First-principles data

BiLiS4Sr2 (space group Imma, no. 74) by r²SCAN → unit cell volume (Z = 4) 790.4 Å³
Fe3Ga3HfIr3Ti2 (space group Imm2, no. 44) by HSE → unit cell volume (Z = 2) 327.6 Å³
Hf2FeCoNi2GaAl (space group Pmm2) by GGA-PBEsol → unit cell volume (8 atoms) 106.8 Å³, volume per atom 13.35 Å³
AgCaYZn (space group P4mm, no. 99) by GGA-PBEsol → unit cell volume 92.52 Å³, number of formula units Z 1, volume per atom 23.13 Å³
S2SeSiY4 (space group P2/m, no. 10) by r²SCAN → unit cell volume (8 atoms) 183.6 Å³, volume per atom 22.95 Å³
Al3CoTi2 (space group P4/mmm, no. 123) by GGA-PBEsol → unit cell volume 85.50 Å³, number of atoms in the cell 6
IrRu2 (space group P-3m1, no. 164) by GGA-PBEsol → unit cell volume 40.73 Å³, number of atoms in the cell 3, volume per atom 13.58 Å³
SeTi (space group P63/mmc, no. 194) by r²SCAN+rVV10 → unit cell volume 67.85 Å³, number of atoms in the cell 4, volume per atom 16.96 Å³
rock-salt AlP by optB88-vdW → unit cell volume 131.8 Å³, number of formula units Z 4, volume per atom 16.47 Å³
SSiZr (space group P4/nmm, no. 129) by GGA-PBEsol → unit cell volume (Z = 2) 99.62 Å³
LuO4Y (space group Cm, no. 8) by SevenNet-0 (machine-learned potential) (remark: doubtful: it relaxed to a cell whose proportions differ from the given one's by over 8%) → unit cell volume (Z = 2) 151.4 Å³, volume per atom 12.61 Å³
BaAg6Sn6 (space group Immm) by r²SCAN → unit cell volume (26 atoms) 599.0 Å³